## LiBrO₃·H₂O (P1, #1), wavelength: 532
at 532 nm, r²SCAN carried to HSE06's gap by Miller's rule results
effective nonlinear optical coefficient at 532 nm maximized over phase-matching directions: 3.71 pm/V
phase-matched figure of merit d_eff²/n³ at 532 nm: 3.445 pm²/V²
powder SHG coefficient at 532 nm: 3.95 pm/V
maximum SHG coefficient d for parallel pump and harmonic polarizations at 532 nm: 8.58 pm/V